Crystal & Symmetry & Theory & Remark & Net moment per formula unit [μB] \\
\hline
AsO4V & #63 & PBE & other calculations of this phase find no net moment & 2.00 \\
Au3BiCaF2 & #11 & r2SCAN & - & 0.00 \\
FePt5Zn4 & #123 & HISS & another spin order may be lower & 3.85 \\
Ca3Pt2 & #12 & r2SCAN & - & 0.00 \\
KMgSb & P4/nmm & r2SCANh & - & 0.00 \\
Mg3PdPt4 & #55 & r2SCAN & - & 0.00 \\
MnNb3Se8 & R3m & r2SCAN+rVV10 & - & 0.00 \\
Hf2CuSi4 & Cmcm & r2SCAN+rVV10 & - & 0.00 \\
Co3IrMn4Si4 & #6 & LDA & another spin order may be lower & 9.94 \\
Cl2HgMn & #12 & HLE17 & - & 0.00 \\
InPd5Si & #123 & r2SCAN & - & 0.00 \\
Sr4SnSbO & Cmcm & r2SCAN+rVV10 & - & 0.00 \\
HfN4VZr2 & #25 & PBEsol & another spin order may be lower & 1.08 \\
Ca3O8Ta2 & #88 & HSE06 & - & 0.00 \\
GaOSr3 & #221 & r2SCAN+rVV10 & - & 0.00 \\
AlCl7RbSb & #9 & PBE & - & 0.00 \\